Computed values

| Compound | Space group | Method | Result |
|---|---|---|---|
| cubic GeO$_6$OsSr$_2$ | Fm$\bar{3}$m, no. 225 | revPBE | unit cell volume 496.7 Å³; number of formula units Z 4 |
| cubic WSe$_3$ (tungsten triselenide) | Im$\bar{3}$, no. 204 | Hartree-Fock | unit cell volume (Z = 8) 792.7 Å³ |
| monoclinic O$_7$SiTa$_2$ | P2$_1$, no. 4 | r2SCAN+rVV10 | conventional cell volume (Z = 2) 263.6 Å³; volume per atom 13.18 Å³ |
| H-LaBO3 | P21/m | DFT-PBE | unit-cell volume (Z = 2) 131.1 Å³; volume per atom 13.11 Å³ |
| Rb2PdO2 | Immm | DFT-PBEsol | unit-cell volume 174.8 Å³; number of formula units Z 2 |
| antifluorite dilithium sulfide | - | DFT-PBE | unit cell volume (12 atoms) 185.8 Å³ |
| In5C3N | P63mc | DFT-r2SCAN | unit cell volume 301.6 Å³; number of formula units Z 2 |
| orthorhombic FeO$_8$TaV$_2$ | Cmmm, no. 65 | r2SCAN+U | unit-cell volume (24 atoms) 251.5 Å³ |
| C9H7As3 | P-1 | r2SCAN+D3(BJ) | unit cell volume (Z = 2) 524.0 Å³ |
| tetragonal Ag$_2$BaS$_4$Si | I$\bar{4}$2m, no. 121 | r2SCAN+rVV10 | unit cell volume (Z = 2) 361.9 Å³ |
| monoclinic Ba$_2$Zn$_3$ | C2/m, no. 12 | DFT-HSE06 | unit cell volume 308.8 Å³; number of atoms in the cell 10 |
| rhombohedral CdSe$_2$Zn | R3m, no. 160 | Stillinger-Weber (force field) | unit cell volume (hexagonal axes) 300.9 Å³; number of formula units Z 3 |
| cubic CSi$_7$ | P$\bar{4}$3m, no. 215 | PET-MAD-S 1.6 (machine-learned potential) | unit cell volume 137.8 Å³; number of formula units Z 1 |
| Tl(IO3)(SeO4) | P21 | r2SCAN+rVV10 | cell volume 295.8 Å³; number of atoms in the cell 20; volume per atom 14.79 Å³ |
| Ta5Pt | C2/m | DFT-r2SCAN | unit cell volume (Z = 2) 209.5 Å³; volume per atom 17.46 Å³ |
| orthorhombic MnPt$_2$Si$_3$Ti$_3$ | Amm2, no. 38 | DFT-r2SCAN | volume of the conventional unit cell (18 atoms) 261.0 Å³ |
| tetragonal Ca$_4$In$_2$N | I4$_1$/amd, no. 141 | DFT-r2SCAN | unit cell volume 694.7 Å³; number of formula units Z 4 |
| tetragonal CsLiSe | P4/nmm, no. 129 | rev-vdW-DF2 | volume of the unit cell 171.3 Å³; number of atoms in the cell 6 |
| Y4RuSe3 | Cmmm | PET-MAD-S 1.6 (machine-learned potential) | unit cell volume (Z = 2) 393.3 Å³ |
| rhombohedral AuNi$_3$S$_4$ | R$\bar{3}$m, no. 166 | DFT-r2SCAN | volume of the unit cell (hexagonal axes, Z = 3) 381.1 Å³; volume per atom 15.88 Å³ |
| Pd6Ge2Si | P-62m | DFT-PBEsol | cell volume V (Z = 1) 129.7 Å³ |
| KPbLaSn2Te5 | R3m | HSE06+D3 | unit cell volume (hexagonal axes, Z = 3) 1006 Å³ |
| Ti4Al3 | I4/mmm | rSCAN | cell volume (14 atoms) 229.4 Å³ |
| orthorhombic Si$_{11}$Sn | Pmm2, no. 25 | PET-OMAD-S (machine-learned potential) | unit cell volume 252.2 Å³; number of formula units Z 1; volume per atom 21.02 Å³ |
| tetragonal C$_2$NNbTi$_2$ | I4mm, no. 107 | DFT-PBEsol | volume of the conventional unit cell (Z = 2) 121.5 Å³ |
| orthorhombic BaCaP$_2$Zn | Cmc2$_1$, no. 36 | LAK | unit cell volume (20 atoms) 509.2 Å³; volume per atom 25.46 Å³ |
| orthorhombic BiInO$_3$ (bismuth indate) | Pnma, no. 62 | MACE-MPA-0 (machine-learned potential) | unit-cell volume (20 atoms) 283.8 Å³ |
| hexagonal CoPd | P$\bar{6}$m2, no. 187 | DFT-PBEsol | unit cell volume (Z = 1) 25.56 Å³ |
| Rb2CrSe3 | Cmcm | r2SCAN+rVV10 | unit cell volume (24 atoms) 725.8 Å³; volume per atom 30.24 Å³ |
| C10H10Br6IN2P | C2/m | r2SCAN+D3(BJ) | unit-cell volume (60 atoms) 959.1 Å³ |
| tetragonal Al$_2$LaLuO$_6$ | P4/mmm, no. 123 | PET-OMAD-S (machine-learned potential) | cell volume V 104.0 Å³; number of atoms in the cell 10; volume per atom 10.40 Å³ |
| cinnabar-type cadmium(II) telluride | - | Stillinger-Weber (force field) | volume of the unit cell (6 atoms) 195.0 Å³ |